Simulation summary

Crystal  Space group  Case  Functional  Remark  Result  observed
As2Te2O9  Cc  -  r2SCAN  -  B0 52 GPa  -
Sr4Sn2Bi5  P2/m  -  r²SCAN+rVV10  -  real relative permittivity (n² − k²) at 633 nm -6.6; ε2 at 633 nm 13  -
Ti3H2Se3  P-62m  double counting: fixed, bands: r2scan, kelvin: 600  r²SCAN+DMFT at 600 K with a fixed double counting, paramagnetic  -  energy gap from paramagnetic DMFT 0.0 eV; DMFT mass enhancement 1.31; γ_DMFT per f.u. 20.1 mJ/(mol K²); largest long-lived local moment along one axis in paramagnetic DMFT 0.23 Bohr magnetons; largest equal-time local moment ⟨m_z²⟩^(1/2) from dynamical mean-field theory (DMFT) 1.58 Bohr magnetons  -
ZrRuIrGa  F-43m  -  r2SCAN  -  zirconium phonon band centre 209 1/cm; ruthenium phonon band centre 175 1/cm; iridium phonon band centre 128 1/cm; gallium phonon band centre 167 1/cm  -
R-3c alumina (01-12)/R-3c aluminum fluoride (01-12) stack  -  -  r²SCAN+rVV10  -  work per unit area to separate the interface into two free surfaces 1.54 J/m^2; shortest film–substrate distance 1.72 angstrom; interfacial dipole shift -3.13 eV  -
NaNi(SO4)F·2H2O  P21/m  -  HSE06  -  calculated band-gap energy 6.16 eV  -
Sc4Au3Ge  R-3m  -  r2SCAN  -  C11 162 GPa; C12 92.2 GPa; C13 77.9 GPa; C33 129 GPa  -
ScTi3S6  P-1  -  r2SCAN  -  calculated band-gap energy 0.00 eV  -
C3H7MnNO6  Pna21  -  r²SCAN+U+rVV10  -  convex hull distance ΔE_hull 102 meV/atom; volumetric mass density 2.06 g cm⁻³  -
Ba2AgS2I2  I4/mmm  -  r²SCAN+rVV10  -  unscreened Drude plasma energy 2.46 eV; lowest bare plasma energy over all polarisations 0.11 eV; lowest plasmon energy 11.13 eV; onset of interband transitions 0.97 eV; opaque-surface solar absorptance α_sol 78 %; visible light transmittance of a 10 nm film 86 %  -
Fe3Ir2PdNi6  Pmm2  -1.2% biaxial strain in the (001) plane  PBEsol  -  volume 11.6 Å³/atom  -
Mg5Ag3In  P63/mcm  -  r2SCAN  -  N_4d(EF) of Ag in states/(eV·Ag atom) 0.023; N_5s(EF) of In in states/(eV·In atom) 0.11; N_5p(EF) of In in states/(eV·In atom) 0.31  -
CaY2Pt3  P4/mmm  -  OFR2  doubtful: it includes the strain energy of another functional's geometry  formation energy per atom -1.12 eV/atom  -
ScMgIr2  P4/mmm  -  r2SCAN  -  elastic shear modulus 85.6 GPa; Young modulus 220 GPa; Poisson's ratio σ 0.28; volumetric mass density 12.1 g cm⁻³; inverse volume compressibility 168 GPa; Ranganathan–Ostoja-Starzewski anisotropy index 0.08  -
Fe2As  P4/nmm  -  r2SCAN  -  largest sphere-integrated spin magnetic moment 2.94 Bohr magnetons  ordered moment 1.28 μB (Cu2Sb type, for Fe, M(I) site)
AlSeCl  P3m1  -  LDA  -  volume 24.5 Å³/atom  -
Al0.0625Ga0.9375As/In0.25Ga0.75As heterojunction, (001) orientation, at the in-plane lattice constant of GaAs  -  -  HSE06 + SOC  -  ΔEc (In0.25Ga0.75As relative to Al0.0625Ga0.9375As) -0.280 eV; ΔEv (Al0.0625Ga0.9375As relative to In0.25Ga0.75As) -0.144 eV; calculated bandgap of Al0.0625Ga0.9375As 1.373 eV; calculated bandgap of In0.25Ga0.75As 0.950 eV  -
chalcopyrite Ga0.5Al0.5As  -  -  HSE06 + SOC  -  intrinsic Seebeck coefficient at 900 K -257 μV/K  -
Y6ON5  C2/m  -  r2SCAN  -  ε2^inter(3 eV) 3.4; ε2^inter(5 eV) 3.5  -
La2RhSi3  P6/mmm  neutral La antisite on the Rh site (La_Rh), 24-atom simulation cell, with respect to the elemental phases  PET-OMAD-S (machine-learned potential)  -  defect formation enthalpy ΔHf 2.76 eV  -
Lu(SH)S  Cmc21  -  r²SCAN+rVV10 shifted to the HSE06 gap  -  direct absorption onset at α = 1 μm⁻¹ 3.72 eV; calculated absorption onset relative to the band gap 0.69 eV; direct absorption onset at α = 10 μm⁻¹ 4.11 eV; α_direct at λ = 589 nm 0.00 per μm; ideal solar cell efficiency for a 0.5 μm thick absorber with direct absorption only 0.4 %  -
Sc2Ir5GeB2  P4/mbm  -  r2SCAN  -  B0 253 GPa  -
In6Se3S2  R-3m  -  r²SCAN+rVV10  -  first-neighbor distance r(In–S) 2.73 angstrom; first-neighbor distance r(In–Se) 2.73 angstrom  -
NbFeOsGa  F-43m  -  r2SCAN  -  Fermi-level DOS including spin-orbit effects 0.65 per eV per atom  -
Au3In on GaAs(001)  -  -  r2SCAN  -  interfacial energy 0.48 J/m^2  -
ZnSe  -  Cr atom occupying a Zn lattice site (Cr_Zn)  r²SCAN with HSE06 band edges  -  FWHM at room temperature of the luminescence from electron capture by a centre of charge +1 0.30 eV  -
ordered In0.5Al0.5As  R3m  Si atom occupying an Al lattice site (Si_Al), optimal growth conditions for forming the defect  r²SCAN+rVV10 with HSE06 band edges  -  formation energy at the VBM for charge state +1 -0.13 eV; formation energy at the VBM for charge state 0 1.25 eV; formation energy at the VBM for charge state -1 2.96 eV  -
TaVW  Imma  -  r2SCAN  -  unscreened Drude plasma energy 4.38 eV; lowest bare plasma energy over all polarisations 4.11 eV; lowest plasmon energy 22.55 eV; opaque-surface solar absorptance α_sol 41 %; visible light transmittance of a 10 nm film 11 %; width of the hyperbolic region 0.00 eV  -
SrPb2Sb2  R-3m  -  r²SCAN+rVV10  -  first-neighbor distance r(Pb–Sb) 3.04 angstrom; first-neighbor distance r(Sr–Sb) 3.34 angstrom  -
V7Pd  I4/mmm  -  r2SCAN  -  volume 13.3 Å³/atom  -
SrCaB5O9Cl·H2O  P1  -  r2SCAN  -  highest phonon frequency ω_max 3505 1/cm; highest zone-center longitudinal optical phonon frequency 3504 1/cm; average phonon frequency 695 1/cm; Debye temperature from the first moment of the phonon density of states 1332 K; largest gap in the phonon spectrum 1779 1/cm; zero-point energy 129.2 meV/atom  -
HfOI2  Cm  -  rVV10  -  volume 24.6 Å³/atom  -